| formula | symmetry | functional | result |
|---|---|---|---|
| KLi2AgBr4 | I-42m | r²SCAN+rVV10 | nearest neighbours (Li–Br) 2.55 Å; nearest neighbours (Ag–Br) 2.70 Å; nearest neighbours (K–Br) 3.10 Å |
| Nb4GeC2S | P-6m2 | r2SCAN | nearest neighbours (Nb–C) 2.21 Å; nearest neighbours (Nb–S) 2.61 Å; nearest neighbours (Nb–Ge) 2.72 Å |
| CuCoAlO4 | No. 91 | r²SCAN+U | nearest neighbours (Al–O) 1.90 Å; nearest neighbours (Co–O) 1.94 Å; nearest neighbours (Cu–O) 1.99 Å |
| NaCl-type thorium monophosphide | - | r2SCAN | nearest neighbours (Th–P) 2.93 Å |
| CoRh2InB | P4/mmm | r2SCAN | nearest neighbours (Co–B) 1.97 Å; nearest neighbours (Rh–B) 2.05 Å; nearest neighbours (Rh–In) 2.85 Å |
| Li3InH6 | No. 14 | r2SCAN | nearest neighbours (Li–H) 1.87 Å; nearest neighbours (In–H) 1.92 Å |
| LaCuO3 | No. 127 | r2SCAN | nearest neighbours (Cu–O) 1.93 Å; nearest neighbours (La–O) 2.56 Å |
| NaCl-type neptunium monoantimonide | - | r²SCAN+rVV10 | nearest neighbours (Np–Sb) 3.16 Å |
| BaAgF4 | C2/c | r2SCAN | nearest neighbours (Ag–F) 2.07 Å; nearest neighbours (Ba–F) 2.67 Å |
| Tl2ThSnTe4 | P2/m | r²SCAN+rVV10 | nearest neighbours (Th–Te) 3.11 Å; nearest neighbours (Sn–Te) 3.17 Å; nearest neighbours (Tl–Te) 3.41 Å |
| CaMg2Rh | Cmcm | r2SCAN | nearest neighbours (Mg–Rh) 2.71 Å; nearest neighbours (Ca–Rh) 3.02 Å |
| ScRhAl | No. 62 | r2SCAN | nearest neighbours (Rh–Al) 2.51 Å; nearest neighbours (Sc–Rh) 2.68 Å |
| RbMo6Se7 | No. 148 | r2SCAN | nearest neighbours (Mo–Se) 2.52 Å; nearest neighbours (Rb–Se) 3.56 Å |
| Sc2NpO6 | No. 136 | r2SCAN | nearest neighbours (Np–O) 2.06 Å; nearest neighbours (Sc–O) 2.10 Å |
| Ti6FeRh | No. 139 | r2SCAN | nearest neighbours (Ti–Fe) 2.63 Å; nearest neighbours (Ti–Rh) 2.63 Å; nearest neighbours (Ti–Ti) 2.81 Å |
| HfNiAl | No. 189 | r2SCAN | nearest neighbours (Ni–Al) 2.42 Å; nearest neighbours (Hf–Ni) 2.69 Å |
| Cs2Ca(TeO3)2 | No. 166 | r2SCAN | nearest neighbours (Te–O) 1.87 Å; nearest neighbours (Ca–O) 2.40 Å; nearest neighbours (Cs–O) 3.12 Å |
| Rb2CeSb2O6 | No. 12 | r²SCAN+rVV10 | nearest neighbours (Sb–O) 1.94 Å; nearest neighbours (Ce–O) 2.24 Å; nearest neighbours (Rb–O) 3.00 Å |
| KCaFeBr5 | C2/c | r²SCAN+U+rVV10 | nearest neighbours (Fe–Br) 2.46 Å; nearest neighbours (Ca–Br) 2.78 Å; nearest neighbours (K–Br) 3.20 Å |
| Sc2Zr4Ge3C3 | No. 15 | r2SCAN | nearest neighbours (Zr–C) 2.28 Å; nearest neighbours (Sc–C) 2.31 Å; nearest neighbours (Sc–Ge) 2.82 Å; nearest neighbours (Zr–Ge) 2.83 Å |
| Hf2Se3 | No. 148 | r2SCAN | nearest neighbours (Hf–Se) 2.68 Å |
| Co2Mn3Sn(PO4)6 | No. 1 | r²SCAN+U | nearest neighbours (P–O) 1.48 Å; nearest neighbours (Mn–O) 1.85 Å; nearest neighbours (Sn–O) 1.99 Å; nearest neighbours (Co–O) 2.03 Å |
| GeSb4Se7 | No. 164 | r²SCAN+rVV10 | nearest neighbours (Sb–Se) 2.79 Å; nearest neighbours (Ge–Se) 2.81 Å |
| K2Ni(CO3)(PO4) | P21/m | r²SCAN+U | nearest neighbours (C–O) 1.23 Å; nearest neighbours (P–O) 1.54 Å; nearest neighbours (Ni–O) 1.91 Å; nearest neighbours (K–O) 2.54 Å |
| KNaLaTaO5 | P4/nmm | r2SCAN | nearest neighbours (Ta–O) 1.84 Å; nearest neighbours (Na–O) 2.25 Å; nearest neighbours (La–O) 2.52 Å; nearest neighbours (K–O) 2.91 Å |
| Ta3Mn | No. 123 | r2SCAN | nearest neighbours (Ta–Mn) 2.67 Å; nearest neighbours (Ta–Ta) 2.85 Å |
| K2CdMnCl6 | No. 225 | r²SCAN+U+rVV10 | nearest neighbours (Mn–Cl) 2.50 Å; nearest neighbours (Cd–Cl) 2.58 Å; nearest neighbours (K–Cl) 3.59 Å |
| Zr8Co3Pd | C222 | r2SCAN | nearest neighbours (Zr–Co) 2.67 Å; nearest neighbours (Zr–Pd) 2.76 Å |
| Ba4AlBi8 | Pmm2 | r²SCAN+rVV10 | nearest neighbours (Al–Bi) 2.79 Å; nearest neighbours (Bi–Bi) 3.16 Å; nearest neighbours (Ba–Bi) 3.54 Å |
| Tl3Br2Cl | No. 71 | r²SCAN+rVV10 | nearest neighbours (Tl–Cl) 3.18 Å; nearest neighbours (Tl–Br) 3.27 Å |
| Pu2ONBr | No. 12 | r2SCAN | nearest neighbours (Pu–N) 2.26 Å; nearest neighbours (Pu–O) 2.26 Å; nearest neighbours (Pu–Br) 3.24 Å |
| Cu3Ti2Ta2O12 | C2/m | r2SCAN | nearest neighbours (Cu–O) 1.95 Å; nearest neighbours (Ti–O) 1.97 Å; nearest neighbours (Ta–O) 1.98 Å |